We ran MACE-MPA-0 (machine-learned potential) on Ba2LaTaO6 [R-3] (+0.8% uniaxial strain along [1-100]) (remark: doubtful: the cells may differ in a second way, such as a distortion that only some of them made, so their differences needn't come from the stated change) and found that its lowest optical-branch frequency at the BZ center (negative for an imaginary mode) is 58.62 1/cm.

We ran r²SCAN+U on NpY2Ba3O9 [Immm] and found that its Np 5f orbital occupancy per atom is 3.6, its occupied Np 5f band center relative to the valence band maximum is -1.96 eV, its O 2p orbital occupancy per atom is 4.9 and its occupied O 2p band center relative to the valence band maximum is -2.05 eV.

We ran DFT-r2SCAN on TlS2IO8 [C2/m] and found that its elastic tensor component C46 is -5.2 GPa.

We ran DFT-r2SCAN on RuLaCa2O6 [Pc] and found that its Curie-Weiss temperature θ_CW is -88 K.